Simulation summary

Pb2ZrTaO6 [R3m]; PBEsol; lowest optical phonon at the zone centre (negative if imaginary) -70.18 cm⁻¹
ScTaN2O [Fmm2]; MACE-MPA-0 (machine-learned potential); lowest optical phonon at the zone centre (negative if imaginary) -33.02 cm⁻¹
Ti4ZnInN2 [P-6m2]; PET-MAD-S 1.6 (machine-learned potential); lowest optical phonon at the zone centre (negative if imaginary) 78.30 cm⁻¹
Hf4CrFe3 [P4/mmm]; PET-OMat-S (machine-learned potential); lowest optical phonon at the zone centre (negative if imaginary) 53.36 cm⁻¹
Cs5H3F2 [C2/m]; PBEsol; lowest optical phonon at the zone centre (negative if imaginary) 35.72 cm⁻¹; mean electronic relative permittivity 2.923; long-wavelength refractive index (mean over directions) 1.710
Hf2TiInC [P4/mmm]; SG4; lowest optical phonon at the zone centre (negative if imaginary) 124.5 cm⁻¹
SrPdP [I4_1md]; LDA; lowest optical phonon at the zone centre (negative if imaginary) 106.0 cm⁻¹
BiAlS3 [P2_1/m]; PET-OMAD-S (machine-learned potential); lowest optical phonon at the zone centre (negative if imaginary) 41.40 cm⁻¹; mean lattice thermal conductivity at 300 K 3.150 W/(m K); mean lattice thermal conductivity at 300 K with a single isotope of each element 3.156 W/(m K)